Computed values

crystal & symmetry & theory & result \\
\hline
orthorhombic YIn & Cmcm & PET-OMat-S (machine-learned potential) & volume of the conventional unit cell 224.9 Å³; number of formula units Z 4 \\
orthorhombic Bi$_{2}$ZnTiO$_{6}$ & Pmm2 & HSE06+D3 & volume of the conventional unit cell 131.8 Å³; number of atoms in the cell 10; volume per atom 13.18 Å³ \\
RbNaCdSe2 & Cccm & r2SCAN+rVV10 & volume of the conventional unit cell 587.0 Å³; number of formula units Z 4 \\
rhombohedral La$_{5}$Al$_{9}$ & R-3m & DFT-r2SCAN & volume of the conventional unit cell (hexagonal axes, Z = 3) 991.6 Å³ \\
columbite-type SnO$_{2}$ & - & r2SCAN+rVV10 & volume of the conventional unit cell (12 atoms) 141.4 Å³ \\
rhombohedral CsBiF$_{6}$ & R-3 & DFT (LDA) & volume of the conventional unit cell (hexagonal axes, Z = 3) 395.7 Å³; volume per atom 16.49 Å³ \\
Mg2Pb & Fm-3m & DFT-PBE & volume of the conventional unit cell (12 atoms) 331.6 Å³; volume per atom 27.63 Å³ \\
rhombohedral Cs$_{3}$TeO$_{3}$F$_{3}$ & R3 & DFT-r2SCAN & volume of the conventional unit cell (hexagonal axes) 648.9 Å³; number of atoms in the cell 30 \\
orthorhombic Ba$_{2}$Zn$_{3}$In$_{5}$ & Ibam & DFT-r2SCAN & volume of the conventional unit cell 1059 Å³; number of atoms in the cell 40 \\
monoclinic Mg$_{3}$ScAlSiO$_{8}$ & Cm & DFT-HSE06 & volume of the conventional unit cell 289.7 Å³; number of atoms in the cell 28 \\
orthorhombic Zr$_{2}$AlSi$_{2}$ & Immm & DFT-r2SCAN & volume of the conventional unit cell 171.7 Å³; number of atoms in the cell 10 \\
trigonal HfSnPtSe$_{6}$ & P3m1 & rev-vdW-DF2 & volume of the conventional unit cell 216.9 Å³; number of formula units Z 1 \\
orthorhombic Ga$_{3}$Al$_{2}$Sb$_{5}$ & Imm2 & DFT-PBEsol & volume of the conventional unit cell 575.9 Å³; number of formula units Z 2 \\
rhombohedral B$_{4}$AlNAs$_{4}$ & R3m & GFN1-xTB (tight binding) & volume of the conventional unit cell (hexagonal axes, 30 atoms) 383.3 Å³; volume per atom 12.78 Å³ \\
monoclinic Sr$_{2}$Cu$_{2}$ZrSe$_{5}$ & C2/m & DFT-HSE06 & volume of the conventional unit cell (20 atoms) 473.4 Å³; volume per atom 23.67 Å³ \\
trigonal NbTiN & P31m & r2SCAN+rVV10 & volume of the conventional unit cell (9 atoms) 114.8 Å³ \\
monoclinic NiV$_{2}$O$_{6}$ & C2/m & r2SCAN+U & volume of the conventional unit cell 198.7 Å³; number of formula units Z 2; volume per atom 11.04 Å³ \\
trigonal InAlN$_{2}$ & P3m1 & PET-OMAD-S (machine-learned potential) & volume of the conventional unit cell (4 atoms) 51.68 Å³ \\
B2 NiAl & - & PET-OMat-S (machine-learned potential) & volume of the conventional unit cell 24.03 Å³; number of atoms in the cell 2 \\
Pt5InAs & P4/mmm & DFT-r2SCAN & volume of the conventional unit cell 114.9 Å³; number of formula units Z 1 \\
orthorhombic Zr$_{3}$GeO$_{8}$ & Pmm2 & DFT-PBEsol & volume of the conventional unit cell 131.5 Å³; number of atoms in the cell 12 \\
Y2Zr2BiSb & Cmmm & DFT-PBEsol & volume of the conventional unit cell (Z = 4) 598.8 Å³; volume per atom 24.95 Å³ \\
Ag2SnSbTe4 & P2/m & DFT-r2SCAN & volume of the conventional unit cell 224.1 Å³; number of atoms in the cell 8 \\
monoclinic KIn$_{5}$S$_{8}$ & C2/m & r2SCAN+rVV10 & volume of the conventional unit cell (28 atoms) 657.4 Å³ \\
LiAg2F4 & Fd-3m & DFT-r2SCAN & volume of the conventional unit cell 760.8 Å³; number of atoms in the cell 56; volume per atom 13.59 Å³ \\
monoclinic HfNb$_{2}$S$_{9}$ & P2$_{1}$/m & rVV10 & volume of the conventional unit cell 465.4 Å³; number of atoms in the cell 24; volume per atom 19.39 Å³ \\
orthorhombic Ba$_{4}$B$_{11}$O$_{20}$F & Cmc2$_{1}$ & PBE+D3 & volume of the conventional unit cell 1760 Å³; number of atoms in the cell 144; volume per atom 12.22 Å³ \\
orthorhombic Sc$_{3}$Mn$_{2}$RhSi$_{3}$ & Amm2 & DFT-r2SCAN & volume of the conventional unit cell 293.9 Å³; number of atoms in the cell 18; volume per atom 16.33 Å³ \\
cubic RhFeCoSi & F-43m & DFT (LDA) & volume of the conventional unit cell (16 atoms) 183.0 Å³ \\
orthorhombic Na$_{2}$CuAlAs$_{2}$ & Ibam & DFT-r2SCAN & volume of the conventional unit cell 466.8 Å³; number of formula units Z 4 \\
monoclinic Ca$_{8}$Ag$_{2}$Bi & C2/m & DFT-r2SCAN & volume of the conventional unit cell (22 atoms) 743.2 Å³ \\
hexagonal Fe$_{3}$Sb$_{2}$ & P6$_{3}$/mmc & r2SCAN+rVV10 & volume of the conventional unit cell 335.0 Å³; number of atoms in the cell 20 \\